crystal; space group; theory; remark; mixing enthalpy with respect to P-62m Ru6Ge2Si and P-62m Co6Ge2Si [meV per atom]
hexagonal Co3Ru3Ge2Si; P-62m, no. 189; r2SCAN; doubtful: the cell and its end members may not have kept one structure; -51.63